crystal	space group	functional	unit cell volume (8 atoms) [Å³]
MgAg6Al	P4/mmm	DFT (r2SCAN)	136.4